First-principles data

[r2SCAN+rVV10] PNH3F5 in P21/c: hull distance = 0.0 meV per atom, cohesive energy = 3.97 eV atom⁻¹, density ρ = 2.71 g/cc
[r2SCAN+rVV10] trigonal Br6CaCsTl in P312, trigonal: hull distance = 49 meV per atom, cohesive energy = 3.05 eV atom⁻¹, density ρ = 3.92 g/cc, ΔH_f (incl. SOC) = -1.461 eV atom⁻¹
[r2SCAN+U] In2NpCl6 in P42/mnm: hull distance = 138 meV per atom, density ρ = 3.46 g/cc
[r2SCAN+U] monoclinic Ba2Cu2O10PtSrY2 in C2/m, monoclinic: hull distance = 0.0 meV per atom, density ρ = 6.73 g/cc, ΔH_f (incl. SOC) = -2.513 eV atom⁻¹
[r2SCAN+rVV10] trigonal AgBr6HgU in P-31c, trigonal: hull distance = 98 meV per atom, cohesive energy = 3.09 eV atom⁻¹, density ρ = 6.14 g/cc, ΔH_f (incl. SOC) = -0.984 eV atom⁻¹
[r2SCAN+rVV10] monoclinic S6Ta2V in Cm, monoclinic: hull distance = 17 meV per atom, cohesive energy = 5.62 eV atom⁻¹, density ρ = 5.82 g/cc, ΔH_f (incl. SOC) = -1.169 eV atom⁻¹
[r2SCAN+U] monoclinic AgCuFeO4 in C2/m, monoclinic: hull distance = 104 meV per atom, density ρ = 5.91 g/cc
[r2SCAN+rVV10] triclinic C11H15ClN4O in P-1, triclinic: hull distance = 182 meV per atom, cohesive energy = 4.66 eV atom⁻¹, density ρ = 1.45 g/cc
[r2SCAN+rVV10] orthorhombic Br2ClCu2Rb in Cmcm, orthorhombic: hull distance = 28 meV per atom, cohesive energy = 3.21 eV atom⁻¹, density ρ = 4.33 g/cc
[r2SCAN+U] monoclinic BiCrO3 in P2_1/c, monoclinic: hull distance = 42 meV per atom, density ρ = 8.19 g/cc, ΔH_f (incl. SOC) = -1.749 eV atom⁻¹; vs experimental value: BiCrO3 (perovskite, C2/c): density = 8.715 g/cm³ (from unit-cell volume)
[r2SCAN+rVV10] monoclinic PaRb2Sm2Te6 in C2/m, monoclinic (remark: 4f levels left out): hull distance = 12 meV per atom, density ρ = 5.43 g/cc, M_tot (excl. 4f) = 1 μB per formula unit, ΔH_f (incl. SOC) = -1.468 eV atom⁻¹
[DFT (r2SCAN)] Ca3N2 in C2/m: hull distance = 39 meV per atom, cohesive energy = 4.08 eV atom⁻¹, density ρ = 2.88 g/cc; vs experimental value: Ca3N2 (hexagonal): density = 2.63 g/cm³ (290 K)
[DFT (r2SCAN)] monoclinic BiInK2O4 in P2/m, monoclinic: hull distance = 82 meV per atom, cohesive energy = 3.79 eV atom⁻¹, density ρ = 6.05 g/cc, ΔH_f (incl. SOC) = -1.515 eV atom⁻¹
[r2SCAN+U] FeAl2(PO4)3 in P1: hull distance = 15 meV per atom, density ρ = 2.44 g/cc
[r2SCAN+rVV10] trigonal Cl6Fr2Pu in P-3m1, trigonal: hull distance = 0.0 meV per atom, density ρ = 5.13 g/cc, ΔH_f (incl. SOC) = -2.344 eV atom⁻¹
[r2SCAN+U] Bi2CuF11 in P-1: hull distance = 66 meV per atom, density ρ = 5.73 g/cc, ΔH_f (incl. SOC) = -1.910 eV atom⁻¹
[r2SCAN+U] triclinic MnO8P2Rb in P-1, triclinic: hull distance = 92 meV per atom, density ρ = 3.30 g/cc
[r2SCAN+rVV10] K4NdEr3Se8 in R-3m: hull distance = 5 meV per atom, density ρ = 5.22 g/cc
[r2SCAN+rVV10] triclinic Bi2CsS4 in P-1, triclinic: hull distance = 27 meV per atom, cohesive energy = 3.29 eV atom⁻¹, density ρ = 5.54 g/cc, ΔH_f (incl. SOC) = -0.607 eV atom⁻¹
[r2SCAN+rVV10] parapierrotite (S8Sb5Tl): hull distance = 0.0 meV per atom, cohesive energy = 3.27 eV atom⁻¹, density ρ = 4.94 g/cc, ΔH_f (incl. SOC) = -0.330 eV atom⁻¹; vs experimental value: density = 5.07 g/cm³ (directly measured density)
[DFT (r2SCAN)] Li2HgCdF6 in Cm: hull distance = 35 meV per atom, cohesive energy = 3.46 eV atom⁻¹, density ρ = 6.61 g/cc, ΔH_f (incl. SOC) = -2.459 eV atom⁻¹
[r2SCAN+rVV10] orthorhombic Ag2Cs4PSb in Amm2, orthorhombic: hull distance = 11 meV per atom, cohesive energy = 2.44 eV atom⁻¹, density ρ = 4.99 g/cc, ΔH_f (incl. SOC) = -0.471 eV atom⁻¹
[DFT (r2SCAN)] tetragonal Cl2Cu2O4Sr3 in I4/mmm, tetragonal: hull distance = 0.0 meV per atom, cohesive energy = 4.69 eV atom⁻¹, density ρ = 4.95 g/cc
[r2SCAN+rVV10] monoclinic Na8SSb2 in C2/m, monoclinic: hull distance = 40 meV per atom, cohesive energy = 2.33 eV atom⁻¹, density ρ = 2.65 g/cc, ΔH_f (incl. SOC) = -0.715 eV atom⁻¹
[r2SCAN+U] Cu6MgOF11 in P1: hull distance = 97 meV per atom, density ρ = 4.63 g/cc
[DFT (r2SCAN)] monoclinic CN2Nd2S2 in C2/m, monoclinic (remark: 4f levels left out): hull distance = 0.0 meV per atom, density ρ = 4.85 g/cc
[r2SCAN+rVV10] monoclinic Br5Ca4Sb in C2/m, monoclinic: hull distance = 15 meV per atom, cohesive energy = 3.94 eV atom⁻¹, density ρ = 3.48 g/cc, ΔH_f (incl. SOC) = -2.028 eV atom⁻¹
[r2SCAN+U] orthorhombic BiCu2O6P in Pnma, orthorhombic: hull distance = 12 meV per atom, density ρ = 6.44 g/cc, ΔH_f (incl. SOC) = -1.579 eV atom⁻¹
[r2SCAN+rVV10] monoclinic Cl2I2Rb6Se in C2/m, monoclinic: hull distance = 63 meV per atom, cohesive energy = 2.93 eV atom⁻¹, density ρ = 2.98 g/cc, ΔH_f (incl. SOC) = -1.728 eV atom⁻¹
[r2SCAN+rVV10] Ba2FeSe3 in Pnma: hull distance = 21 meV per atom, cohesive energy = 4.63 eV atom⁻¹, density ρ = 5.35 g/cc
[DFT (r2SCAN)] rhombohedral Na4PuS8Sc3 in R-3m, rhombohedral: hull distance = 17 meV per atom, cohesive energy = 4.69 eV atom⁻¹, density ρ = 3.59 g/cc, ΔH_f (incl. SOC) = -1.978 eV atom⁻¹
[r2SCAN+rVV10] monoclinic BiRbSe3Zn in P2_1/m, monoclinic: hull distance = 26 meV per atom, cohesive energy = 3.06 eV atom⁻¹, density ρ = 5.39 g/cc, ΔH_f (incl. SOC) = -0.815 eV atom⁻¹